Simulation summary

compound & symmetry & theory & result \\
\hline
Np$_3$YH$_8$ & Pm$\bar{3}$m, no. 221 & MACE-MPA-0 (machine-learned potential) & unit-cell volume 145.4 Å³; number of atoms in the cell 12 \\
GaInS$_2$ & I4/mcm, no. 140 & DFT (PBEsol) & unit-cell volume 356.4 Å³; number of formula units Z 4 \\
Ag$_2$LuLiP$_2$ & P$\bar{3}$m1, no. 164 & DFT (PBEsol) & unit-cell volume 98.99 Å³; number of atoms in the cell 6 \\
TiS$_2$ & P6$_3$/mmc, no. 194 & rev-vdW-DF2 & unit-cell volume 113.9 Å³; number of formula units Z 2 \\
Ca$_2$SrAsCl$_3$ & P4/mmm, no. 123 & r²SCAN+rVV10 & unit-cell volume 199.4 Å³; number of formula units Z 1 \\
TiThGe$_3$ & P6$_3$/mmc, no. 194 & DFT (r2SCAN) & unit-cell volume (10 atoms) 197.9 Å³ \\
WNbGe$_2$Si$_2$ & P4mm, no. 99 & PET-OMAD-S (machine-learned potential) & unit-cell volume (Z = 1) 87.86 Å³; volume per atom 14.64 Å³ \\
YNaSe$_2$ & R$\bar{3}$m, no. 166 & hybrid DFT (HSE06) & unit-cell volume (hexagonal axes, 12 atoms) 307.7 Å³ \\
CoCuS$_4$ & P2$_1$/c, no. 14 & DFT (r2SCAN) & unit-cell volume 179.9 Å³; number of formula units Z 2 \\
In5GaP6 & P3m1 & PET-OMat-S+D3(BJ) (machine-learned potential) & unit-cell volume 296.0 Å³; number of atoms in the cell 12; volume per atom 24.66 Å³ \\
Ga$_5$Ni$_4$Co$_3$ & P$\bar{3}$m1, no. 164 & DFT (r2SCAN) & unit-cell volume (24 atoms) 283.2 Å³; volume per atom 11.80 Å³ \\
Be$_4$SeS$_3$ & P$\bar{4}$3m, no. 215 & SCAN & unit-cell volume 120.8 Å³; number of formula units Z 1 \\
Mo$_2$InKO$_8$ & P$\bar{3}$m1, no. 164 & PET-MAD-S 1.6 (machine-learned potential) & unit-cell volume (12 atoms) 213.5 Å³ \\
GeO2 & Fm-3m & DFT (PBE) & unit-cell volume 113.1 Å³; number of atoms in the cell 12 \\
InBa$_2$O$_4$ & I4/mmm, no. 139 & r²SCAN+SOC & unit-cell volume (14 atoms) 236.1 Å³ \\
RhLaSi & P2$_1$3, no. 198 & r²SCAN+rVV10 & unit-cell volume (Z = 4) 258.6 Å³ \\